Calculated properties

Task: estimate the r2SCAN result for La2YB10O19 in C2.
Answer: La local moment 0.16 μB and Y local moment 0.15 μB